BiIn4Te3 (No. 139) by r2SCAN+rVV10 => mean atomic volume 29.7 Å3/atom
BaCuAlGe2 (No. 119) by r2SCAN => average Bader volume of Ba 25.0 Å³, average Bader volume of Cu 16.5 Å³, average Bader volume of Al 10.2 Å³, average Bader volume of Ge 26.8 Å³
Ca3AsP (No. 14) by r2SCAN+rVV10 => 46 component of the elastic stiffness tensor in Voigt notation 3.8 GPa
YbNi4Au (No. 216) by r2SCAN => interband ε2 at 3 eV 8.4, interband ε2 at 5 eV 6.0
Cu6FeO8 (No. 225) by r2SCAN+U => EFG tensor eigenvalue Vzz for O -8.33 ×10²¹ V/m², O quadrupolar asymmetry parameter ηQ 0.72, magnitude of e²qQ/h at the O site 5.15 MHz, O NQR frequency ν_NQR (highest line) 1.43 MHz
Sc2WO6 (No. 150), electron transport by r2SCAN+SOC => Seebeck coefficient α for a doping density of 1e+18/cm³ at 900 K -730 uV/K, Seebeck coefficient α for a doping density of 1e+19/cm³ at 900 K -532 uV/K, Seebeck coefficient α for a doping density of 1e+20/cm³ at 900 K -335 uV/K, Seebeck coefficient α for a doping density of 1e+21/cm³ at 900 K -150 uV/K
InGa2N3(110) slab (No. 36), top layer InGaN, then N, from the bulk band edges by HSE06 => E_vac − E_CBM 3.81 eV
La6Pt13In4 (Im-3m) by r2SCAN => nearest-neighbour Pt–In distance 2.71 angstrom, nearest-neighbour La–Pt distance 3.01 angstrom
ScIn(PO4)2 (I-4m2), (110) surface by r2SCAN => surface energy per unit area 0.96 J m-2
CrPa2O7 (R-3m) by HSE06 => computed Eg (one spin channel) 4.50 eV
wurtzite-stannite Ag2HgSnSe4, Si_Sn, 1/4 substitution by r2SCAN => a-axis length 8.378 angstrom, cell parameter along the b axis 7.452 angstrom, lattice parameter c 7.065 angstrom, average distance from the impurity site to the 4 nearest atoms 2.301 angstrom, lattice volume change on a per-atom basis -2.223 %
Cs2MgPbS4 (No. 121) by PBEsol+D3 (remark: without LO-TO splitting) => highest Γ-point phonon frequency 333 cm^-1
Ni2FeO3 (No. 15) by r2SCAN+U => net magnetization 0.00 μB per atom
P4ON6 (Pnnm), Cl on O's site by DD-RSH-CAM => (0/+1) charge transition level above the VBM 3.63 eV, (0/+1) charge transition level below the CBM 4.10 eV, (-1/0) charge transition level above the VBM 3.97 eV, (-1/0) charge transition level below the CBM 3.76 eV
CaYNi2Si4 (Amm2) by r2SCAN => unscreened Drude ħω_p 4.89 eV, smallest principal value of unscreened ħω_p 3.68 eV, energy of the lowest plasmon mode 16.50 eV, solar absorptance αs (opaque) 46 %, daylight transmittance of a 10 nm film 33 %, bandwidth of hyperbolic dispersion 0.00 eV
WSn3S3Se5 (No. 6) by LDA => DOS within ~0.4 eV of EF 0.319 states/eV per atom
Hf3N4 (hafnium(IV) nitride) (No. 166) by r2SCAN => SOC-corrected cohesive energy 7.11 eV atom⁻¹
MgLa2IrO6 (No. 14) by HSE06 (remark: doubtful) => computed bandgap energy 1.21 eV
SrAg3Sn (Cm) by r2SCAN => EFG tensor eigenvalue Vzz for Sr -2.59 ×10²¹ V/m², Sr quadrupolar asymmetry parameter ηQ 0.13, magnitude of e²qQ/h at the Sr site 19.1 MHz, Sr NQR frequency ν_NQR (highest line) 3.18 MHz, EFG tensor eigenvalue Vzz for Sn 6.96 ×10²¹ V/m², Sn quadrupolar asymmetry parameter ηQ 0.43
YGa2Al (No. 62) by r2SCAN => Fermi-level DOS projected onto Y 4d orbitals (per eV per Y atom) 0.32, Fermi-level DOS projected onto Ga 4s orbitals (per eV per Ga atom) 0.021, Fermi-level DOS projected onto Ga 4p orbitals (per eV per Ga atom) 0.12, Fermi-level DOS projected onto Al 3p orbitals (per eV per Al atom) 0.078
VP2 (vanadium diphosphide) (No. 12) by r2SCAN+SOC (remark: The undoped crystal's own electrons and holes change the coefficient by 10 μV/K or more up to 10²¹ per cm³ at 300 K, up to 10²¹ at 600 K and up to 10²¹ at 900 K, and the second set's often at heavier doping and lower temperature too. Those values, of which some even have their sign reversed, hang on the overlap, and on giving electrons and holes the same relaxation time. r2SCAN can close a real gap. HSE06 gives these bands no gap) => thermopower of the undoped material at 300 K assuming DOS-proportional scattering -15 uV/K, thermopower of the undoped material at 600 K assuming DOS-proportional scattering -9 uV/K, thermopower of the undoped material at 900 K assuming DOS-proportional scattering 2 uV/K
Th2As2Se (P-3m1) by SevenNet-0 (machine-learned potential) => lowest zone-centre optic mode frequency (negative when imaginary) 60.69 cm^-1
TiTa2FeCoGeC3 (No. 99) by PBEsol => B0 257 GPa
V3Mn4Co (No. 123) by r2SCAN => perceptual lightness L* 76, a* (CIELAB colour) 0.00, b* (CIELAB color) -3, C* (CIELAB color) 3